First-principles data

- In3NAs2 [P3m1]: r²SCAN unit cell volume 143.2 Å³, number of atoms in the cell 6
- TaW6Mo [P2/m]: PET-OMAD-S (machine-learned potential) unit cell volume 126.9 Å³, number of formula units Z 1, volume per atom 15.86 Å³